DFT results

When tetragonal Sn₂AuNiLa [P4/nmm] is calculated with r2SCAN, the wavelength (dip in reflectance) is 430 nm and the reflectance (dip in reflectance) is 43 %. When SrInGa [Imm2] is calculated with r2SCAN, the nearest neighbours (Ga–Ga) is 2.78 Å, the nearest neighbours (In–Ga) is 2.83 Å, the nearest neighbours (Sr–Ga) is 3.30 Å and the nearest neighbours (Sr–In) is 3.34 Å. When cubic IrCoTiMg [F4̄3m] is calculated with r2SCAN, the plasma frequency is 2.87 eV, the rms Fermi velocity is 3.69 ×10⁵ m/s and the resistivity times mean free path is 23.6 ×10⁻¹⁶ Ω m². When tetragonal Ga₃Rh₂Co [P4/mmm] is calculated with r²SCAN with spin–orbit coupling, the orbital moments (spins along c, Co) is 0.038 μB and the orbital moments (spins along b, Co) is 0.038 μB. We ran r²SCAN with spin–orbit coupling on orthorhombic Ac₂LuSbO₇ [Imma] and found that its valence spin splitting is 0.00 meV, its valence spin splitting coefficient α is 0.00 eV Å, its conduction spin splitting is 0.00 meV and its conduction spin splitting coefficient α is 0.00 eV Å. We ran r²SCAN with HSE06 band edges on F_O in zircon-type HoAsO₄ (remark: 4f levels left out) and found that its transition level above valence band (+1/-1) is 3.60 eV and its transition level below conduction band (+1/-1) is 2.47 eV. We ran r2SCAN on hexagonal Sn₃Fe₂Ti₃ [P6̄2m] and found that its Neel temperature is 490 K and its mean field temperature is 636 K. We ran MACE-MPA-0 (machine-learned potential) on rhombohedral TaLuMg₂O₆ [R3] and found that its volume is 12 Å³/atom. We ran HSE06 on NiAs-type ScTe [P63/mmc] (+2% biaxial strain in the (11-20) plane) and found that its lowest optical phonon at the zone centre (negative if imaginary) is 115.9 cm⁻¹. When antiferroelectric KCN is calculated with vdW-DF2 (remark: in the model cell's axes, which needn't be the real crystal's), the elastic constant C11 is 29.4 GPa, the elastic constant C12 is 3.6 GPa, the elastic constant C13 is 21.8 GPa, the elastic constant C33 is 43.0 GPa, the elastic constant C44 is 1.8 GPa and the elastic constant C66 is 4.4 GPa. We ran r2SCAN on tetragonal CoFe₃Li₄As₄ [P4̄2m] and found that its density is 4.98 g/cm³, its energy above competing phases is 23 meV/atom and its cohesive energy is 3.52 eV/atom. We ran r²SCAN+rVV10 with HSE06 band edges on a cubic ZnS(110)/cubic GaP(110) heterostructure and found that its valence offset (film less substrate) is -1.09 eV. Measurements on the interface of ZnS with GaP find a valence band offset of 0.83 eV (GaP's edge is the higher). When Yb2Se3 [Fddd] is calculated with r²SCAN+rVV10, the unscreened plasma energy of free electrons is 0.97 eV, the least unscreened plasma energy over polarisations is 0.72 eV, the sunlight absorbed by an opaque piece is 75 %, the daylight through a 10 nm film is 88 % and the mean interband ε2 from 800 to 2500 nm is 11. We ran r²SCAN+rVV10 with HSE06 band edges on K_Ba in NaCl-type BaS (in the growth that favours it most) (remark: further charges may be stable) and found that its formation energy with Fermi level in mid gap is 0.03 eV. When Cl_O in monoclinic Ag₂CO₃ (site 2e at 0.97 0.25 0.96) is calculated with r²SCAN with HSE06 band edges (remark: further charges may be stable), the transition level above valence band (+1/0) is 1.81 eV and the transition level below conduction band (+1/0) is 0.07 eV. When tetragonal ordered CoIn₀.₅Ga₀.₅ [P4/mmm] is calculated with r2SCAN, the magnetic moment is 0.0 μB/atom. When B2 InY is calculated with r2SCAN, the mean Bader charge (Y) is 1.40 e and the mean Bader charge (In) is -1.40 e. We ran r²SCAN with hybrid band edges on a film of a-Al₀.₅P₀.₅O₁.₄₅N₀.₃₆ on GaN (remark: a learned potential made the glass; this method failed a lab check: barrier for electrons) and found that its electron barrier is 3.42 eV. When n-type carriers in tetragonal ZrHf₂GeO₈ [I4̄2m] is calculated with HSE06 with spin–orbit coupling, the Seebeck coefficient at 900 K (doping 1e+18 per cm³) is -830 μV/K, the Seebeck coefficient at 900 K (doping 1e+19 per cm³) is -632 μV/K, the Seebeck coefficient at 900 K (doping 1e+20 per cm³) is -434 μV/K and the Seebeck coefficient at 900 K (doping 1e+21 per cm³) is -236 μV/K. When a (201̄) slab of monoclinic V₄As₃ [C2/m] (V-terminated, with VAs beneath and, on the other side, VAs-terminated, with VAs₂ beneath) is calculated with r2SCAN, the mean surface energy is 1.41 J/m² and the mean tensile surface stress averaged over directions is 0.5 N/m. We ran r²SCAN+U on rruffite (Ca₂Cu(AsO₄)₂·2H₂O) and found that its volume is 11 Å³/atom. When tetragonal Al₃Mn₂Ir [P4/mmm] is calculated with SevenNet-0 (machine-learned potential), the lowest optical phonon at the zone centre (negative if imaginary) is -115.7 cm⁻¹. We ran r2SCAN on orthorhombic InMgCa [Pnma] and found that its quadrupole coupling size (Mg) is 3.12 MHz, its highest NQR line (Mg) is 0.898 MHz, its field gradient Vzz (In) is 7.68 ×10²¹ V/m², its field gradient's asymmetry (In) is 0.55, its quadrupole coupling size (In) is 143 MHz and its highest NQR line (In) is 23.3 MHz. We ran r2SCAN on cubic SnPu₃C [Pm3̄m] and found that its states at Fermi level with spin-orbit coupling is 1.40 per eV per atom.